Simulation summary

ZnTe (F-43m) | GGA-PBE | volume of the unit cell (8 atoms) 236.0 Å³
In2NiSn (Fm-3m) | PET-OMat-S (machine-learned potential) | cell volume (Z = 4) 351.6 Å³ | volume per atom 21.97 Å³
tetragonal Cu3Rh2Ir6PS16 (I-42m) | HSE | cell volume V 1929 Å³ | number of formula units Z 4
GdPtAl2 (Cmcm) | r²SCAN | unit cell volume 310.9 Å³ | number of formula units Z 4 | volume per atom 19.43 Å³
rhombohedral Lu2Se3 (R-3c) | HSE | unit-cell volume (hexagonal axes) 821.1 Å³ | number of formula units Z 6
tetragonal LaYV2O6 (P4/mmm) | PET-OMat-S (machine-learned potential) | unit cell volume 121.1 Å³ | number of formula units Z 1
trigonal Cu2GaAlO4 (P-3m1) | GGA-PBE | unit cell volume 86.66 Å³ | number of formula units Z 1
orthorhombic FeNi2Au (Pmmm) | r²SCAN | cell volume V (4 atoms) 50.92 Å³ | volume per atom 12.73 Å³
monoclinic Zr2TaCo3 (Cm) | PET-OMat-S (machine-learned potential) | unit cell volume (Z = 4) 381.0 Å³
triclinic Ni7PdSi8 (P-1) | r²SCAN | volume of the conventional unit cell 393.3 Å³ | number of formula units Z 2
wurtzite GaP (P63mc) | vdW-DF2 | conventional cell volume (4 atoms) 90.96 Å³
rhombohedral CoTaO3 (R-3) | r²SCAN | conventional cell volume (hexagonal axes) 332.5 Å³ | number of formula units Z 6 | volume per atom 11.08 Å³
orthorhombic Ga2Ge7 (Pmma) | r²SCAN | volume of the unit cell 1572 Å³ | number of atoms in the cell 72 | volume per atom 21.84 Å³
Cd2HgZn3Te6 (P3m1) | GGA-PBEsol | cell volume V (Z = 1) 372.1 Å³
cubic Nb31C32 (Pm-3m) | r²SCAN | volume of the conventional unit cell (63 atoms) 716.9 Å³
gamma-TiAl | r²SCAN | conventional cell volume 32.12 Å³ | number of atoms in the cell 2 | volume per atom 16.06 Å³